Nd2O3 [P-3m1], O vacancy by the study of a defect in HSE06 (with r2SCAN's lattice and size correction) (remark: 4f levels left out) → donor level below the CBM (HSE06) 1.04 eV